Computed values

## dimanganese nitride (Mn2N) (C2/m, monoclinic)
DFT-r2SCAN results
average interband dielectric loss factor ε″ over the 800–2500 nm band: 21

## Pt2S6SeTeV2 (P1, triclinic)
r²SCAN+D3(BJ) results
ΔEf: -0.70 eV per atom

## ThGeO4 (I41/amd), at 300 K
DFT-r2SCAN results
lattice heat conductivity: 11 W/m-K
lattice thermal conductivity without isotope scattering: 11 W/m-K
phonon thermal conductivity for a grain size of 100 nm: 6.6 W/m-K
lattice heat diffusivity: 5.1 mm²/s
volumetric specific heat at constant volume: 2.21 MJ/(m³ K)
anharmonic phonon line width in % of frequency (heat-capacity-weighted average): 1.3

## Ba2HfN4Ti (P4mm, tetragonal)
DFT-r2SCAN results
remark: signs depend on the cell's orientation
piezoelectric coefficient e15: 0.01 C/m2
piezoelectric coefficient e31: 0.61 C/m2
piezoelectric coefficient e33: -0.87 C/m2

## Sr2ScO3I (P4/nmm)
r²SCAN+rVV10 results
in-plane (ab) hole effective mass: 0.76 m_e

## GePdS3 (C2/m, monoclinic), Ge-on-S antisite defect (Ge_S), Wyckoff 4i, x = 0.42, y = 0, z = 0.71, growth conditions giving the defect its lowest formation energy
r²SCAN+rVV10 with HSE06 band edges results
remark: further charges may be stable
E_form (EF at midgap): 2.42 eV

## Ag6O20Te4W3 (C2/c, monoclinic), substitutional Nb impurity at the W site (Nb_W), 8f site at (0.16, 0.31, 0.34)
r²SCAN with HSE06 band edges results
remark: further charges may be stable
N_unpaired (q = 0): 1
N_unpaired (q = -1): 0.00

## C2H4N3O4PZn (Pca21)
r²SCAN+rVV10 results
occupation n_3d per Zn atom: 9.9
band center ε_3d − E_VBM of occupied Zn states: -3.74 eV
occupation n_2p per C atom: 2.5
band center ε_2p − E_VBM of occupied C states: -4.86 eV
occupation n_3p per P atom: 1.1
band center ε_3p − E_VBM of occupied P states: -5.02 eV

## copper disulphide (CuS2) (Pnnm, orthorhombic)
DFT-r2SCAN results
(1/ρ)(dρ/dT) at 300 K: 0.37 % per K
specific electrical resistance at 77 K: 3.2 uOhm cm
ρ_wire (8 nm, 300 K, best of three axes): 27 uOhm cm
current-weighted electron mean free path at 300 K: 6.1 nm
Drude relaxation time at 300 K: 9.3 fs
electron thermal conductivity ke at 300 K (WF law): 34 W/m-K

## Ge2S2Te (Cc, monoclinic), substitutional In impurity at the Ge site (In_Ge) (4-fold site), substitution level 1/12
DFT-r2SCAN results
a: 9.453 Å
cell parameter along the b axis: 14.57 Å
lattice parameter c: 6.939 Å
avg. dopant–NN distance (4 neighbors): 2.654 Å
ΔV_atom/V_atom: 0.860 %

## (12-1) Al2MnS2Se2 surface (C2, monoclinic), terminated by Al2MnS2Se2 over Al2MnS2Se2, from the bulk band edges
DFT-HSE06 results
surface ionisation energy: 7.11 eV

## BiGaIn2 (P4/mmm, tetragonal)
r²SCAN+rVV10 results
Vzz at the In nucleus: -0.88 ×10²¹ V/m²
EFG asymmetry (In): 0.00
absolute value of eQV_zz/h at the indium nucleus: 16.5 MHz
highest zero-field quadrupole resonance frequency of the In nuclei: 2.75 MHz
Vzz at the Ga nucleus: -0.41 ×10²¹ V/m²
EFG asymmetry (Ga): 0.00

## L12 AlCu3 (Pm-3m, cubic), dilute P dopant
DFT-r2SCAN results
remark: it replaces Al; with a chemical potential of -0.61 eV for the replaced atom
solution energy relative to the elemental solute: 0.40 eV

## Fe2Nb2Y (I4/mmm, tetragonal)
DFT-r2SCAN results
absorption cross section per unit volume of a small sphere in water from 400 to 700 nm: 9.8 μm²/μm³
absorption cross section per unit volume of a small sphere in water from 700 to 1350 nm: 4.2 μm²/μm³

## NbPdTa (P4/nmm, tetragonal)
AM05 results
ΔEf: -0.27 eV per atom

## Te6TiVZr (Cm, monoclinic), under biaxial strain of +1.6% in the (001) plane, other dimensions fixed
DFT-r2SCAN results
density of states N(E) averaged over approximately EF ± 0.2 eV: 0.355 states/eV per atom
spin polarisation in the vicinity of the Fermi level: 40.33 %
maximum atom-resolved spin moment: 1.901 μ_B

## O8Se2Tl3 (R-3m, rhombohedral)
r²SCAN+rVV10 results
occupation n_2p per O atom: 4.8
oxygen 2p band centre (filled states only, Fermi level at zero): -3.74 eV

## Si22.1Y8.5Mg6.3O63.2 glass
a learned potential results
mass density: 3.097 g/cm^3
atomic number density ρ0: 73.498 atoms/nm³
average cation coordination number: 4.703

## Ca3Ga9Pd2 (Immm, orthorhombic)
DFT-r2SCAN results
Ca 3d projected DOS at the Fermi level (states/eV per Ca atom): 0.25
Pd 4d projected DOS at the Fermi level (states/eV per Pd atom): 0.22
Ga 4s projected DOS at the Fermi level (states/eV per Ga atom): 0.028
Ga 4p projected DOS at the Fermi level (states/eV per Ga atom): 0.24

## BiTe2 (C2/m)
r²SCAN+rVV10 results
Bi phonon band center: 68 cm⁻¹
Te phonon band center: 93 cm⁻¹

## LaBrClI (P-1), 2 + 2 superlattice
DFT-PBEsol results
ΔEf: -2.16 eV per atom

## SrMgBe2H8 (P-3)
r²SCAN shifted to the HSE06 gap results
index of refraction at 589 nm for light polarized perpendicular to the c-axis: 1.82
refractive index along the c axis at 589 nm: 1.83

## Ir2OY6 (P2_1/c, monoclinic)
DFT-r2SCAN results
remark: the magnetic order is undecided
max. atomic moment: 0.01 μ_B
μ_0M_s: 0.02 T
unsigned degree of spin polarisation at EF: 2 %

## barringerite (diiron phosphide)
DFT-r2SCAN results
average Fe Bader charge: 0.41 e
average P Bader charge: -0.83 e